Sr2Pt3AuZn4 (P-4m2) | r²SCAN | energy above hull: 23 meV/atom | cohesive energy: 3.70 eV/atom | states at Fermi level: 0.33 per eV per atom | unenhanced Sommerfeld coefficient: 7.9 mJ/(mol K²) | density: 10.17 g/cm³ | formation energy with spin-orbit coupling: -0.675 eV/atom
AuFe₂Sc₆ (Immm) | r²SCAN | energy above hull: 83 meV/atom | cohesive energy: 4.31 eV/atom | states at Fermi level: 0.75 per eV per atom | unenhanced Sommerfeld coefficient: 15.84 mJ/(mol K²) | density: 5.34 g/cm³ | formation energy with spin-orbit coupling: -0.222 eV/atom
CuPd₂ (I4/mmm) | GGA-PBEsol | lowest optical phonon at the zone centre (negative if imaginary): 130.2 cm⁻¹ | mean linear thermal expansion coefficient at 300 K: 11.28 10⁻⁶/K | mean Grüneisen parameter at 300 K: 2.159 | heat capacity at constant pressure at 300 K: 74.73 J/(mol K) | entropy at 298.15 K: 103.80 J/(mol K)
MgPdInSn (P3m1) | r²SCAN | energy above hull: 74 meV/atom | cohesive energy: 3.23 eV/atom | states at Fermi level: 0.33 per eV per atom | unenhanced Sommerfeld coefficient: 3.08 mJ/(mol K²) | density: 6.58 g/cm³ | formation energy with spin-orbit coupling: -0.366 eV/atom
AlAuTe₂ (I4̄2d), element: Au | r²SCAN+rVV10, harmonic | ratio of the lowest phonon gap's upper edge to its lower (1 if there is no gap) by r2SCAN: 1.89 | zero-point energy by r2SCAN: 26.1 meV per atom | vibrational entropy at 298 K by r2SCAN: 175.2 J/(mol K) | mean frequency of Au's vibrations by r2SCAN: 52 cm⁻¹ | mean force constant of Au by r2SCAN: 50 N/m | root-mean-square displacement of Au along one axis at 0 K by r2SCAN: 0.0509 Å
calcium pyroniobate (Ca2Nb2O7) (C2/m) | GGA-PBEsol | lowest optical phonon at the zone centre (negative if imaginary): 76.74 cm⁻¹ | mean electronic relative permittivity: 3.613 | mean Grüneisen parameter at 300 K: 0.368 | heat capacity at constant pressure at 300 K: 211.3 J/(mol K) | entropy at 298.15 K: 227.3 J/(mol K) | long-wavelength refractive index (mean over directions): 1.901 [measured: Ca2Nb2O7 (phase not stated): heat capacity 218.1 J/(mol K) (298.15 K), standard entropy 212.4 J/(mol K) (298.15 K, low-temperature heat capacity), refractive index 2.17 (single crystal, greatest principal value)]
CrIr (Cmmm) | r²SCAN | energy above hull: 0.0 meV/atom | cohesive energy: 5.56 eV/atom | states at Fermi level: 0.57 per eV per atom | unenhanced Sommerfeld coefficient: 2.70 mJ/(mol K²) | density: 15.09 g/cm³ | formation energy with spin-orbit coupling: -0.251 eV/atom
ORhSe (Pnma) | PET-MAD, harmonic, at constant volume, on a structure that the potential relaxed and DFT didn't | harmonic heat capacity at 298 K by a learned potential: 63.3 J/(mol K)
SrHfWO6 (P-31c) | r²SCAN | isochoric heat capacity (50 K): 38.7 J/(mol K) | isochoric heat capacity (100 K): 80.1 J/(mol K) | isochoric heat capacity (200 K): 136.8 J/(mol K) | isochoric heat capacity (298 K): 171.0 J/(mol K) | isochoric heat capacity (600 K): 207.0 J/(mol K) | isochoric heat capacity (1000 K): 217.8 J/(mol K)
SbZn₂Zr (I4̄m2) | r²SCAN | energy above hull: 86 meV/atom | cohesive energy: 3.14 eV/atom | states at Fermi level: 0.34 per eV per atom | unenhanced Sommerfeld coefficient: 3.16 mJ/(mol K²) | density: 7.69 g/cm³ | formation energy with spin-orbit coupling: -0.349 eV/atom
PPd₈Si₂ (C2/m) | r²SCAN | energy above hull: 16 meV/atom | cohesive energy: 4.71 eV/atom | states at Fermi level: 0.30 per eV per atom | unenhanced Sommerfeld coefficient: 7.7 mJ/(mol K²) | density: 9.87 g/cm³
CoMgY₃ (P1̄) | r²SCAN | energy above hull: 64 meV/atom | cohesive energy: 3.80 eV/atom | states at Fermi level: 0.87 per eV per atom | unenhanced Sommerfeld coefficient: 10.25 mJ/(mol K²) | density: 4.38 g/cm³